Simulation summary

HSE06 predicts that magnesium-site aluminum in HgMg2Te3 [Cc, monoclinic] (on the 4a site, fractional coordinates 0, 0.08, 0) (remark: further charges may be stable) has a transition level above valence band (+1/-1) of 2.02 eV and a transition level below conduction band (+1/-1) of 0.06 eV.

r2SCAN with HSE06 band edges gives interstitial Ga in Ga4SiO8 [C2/m] (remark: further charges may be stable) a transition level above valence band (+3/+1) of 2.82 eV and a transition level below conduction band (+3/+1) of 1.78 eV.